Simulation summary

According to DFT (r2SCAN), Sr₂MoW₃S₁₂ (C2) has a mean separation ⟨d⟩ between tungsten and its 7 closest neighbors of 2.466 Å and a mean separation ⟨d⟩ between molybdenum and its 7 closest neighbors of 2.473 Å.